compound; symmetry; case; theory; Sommerfeld coefficient [mJ/(mol K²)]
Nb2GaC MAX phase; P63/mmc; -; PBEsol+DMFT; 4.528
V6Ga2C (101); I4/mmm, no. 139; 4.4 Å film; PBEsol+DMFT; 39.609
TiCuAl; Imma; -; PBEsol+DMFT; 16.191
LaRhPF; P4/nmm; (100) surface, 7.8 Å film; PBEsol+DMFT; 4.964
Co3Ge; Pm-3m; -; PBEsol+DMFT; 48.56
TiSnTe6; Pm, no. 6; -; PBEsol+DMFT; 7.528
Ru4Co; R-3m; (0001) surface, 10.6 Å film; PBEsol+DMFT; 25.270
TiHfIr2; P4/mmm, no. 123; -; PBEsol+DMFT; 6.304